Calculated properties

monoclinic TlPb₂Cl₇ (thallium lead chloride) [P2₁/m] by r2SCAN+rVV10 → net magnetic moment 0.00 μB/formula unit